HSE12s predicts that Sc₂ZrN₃ [Immm] (uniaxial [010] strain of -0.5%) has a lowest zone-center optical phonon frequency (negative if imaginary) of 222.2 cm⁻¹. r²SCAN predicts that Zn₆Ga₅ [C2/m] has a σ_abs/V for a small spherical nanoparticle in water at λ = 400–700 nm of 4.0 μm²/μm³ and a σ_abs/V for a small spherical nanoparticle in water at λ = 700–1350 nm of 1.3 μm²/μm³. r²SCAN+rVV10 shifted to the HSE06 gap predicts that K3TlI4 [I4/mmm] has a n(E ⊥ c) at 589 nm of 2.00 and an index of refraction along c at a wavelength of 589 nm of 1.95. r²SCAN+rVV10 gives BaSrAg₂As₂ [P3̄m1] a lattice vibrational free energy at 50 K of 19 meV atom⁻¹, a lattice vibrational free energy at 100 K of 12 meV atom⁻¹, a lattice vibrational free energy at 200 K of -15 meV atom⁻¹, a lattice vibrational free energy at 298 K of -55 meV atom⁻¹, a lattice vibrational free energy at 600 K of -220 meV atom⁻¹ and a lattice vibrational free energy at 1000 K of -500 meV atom⁻¹.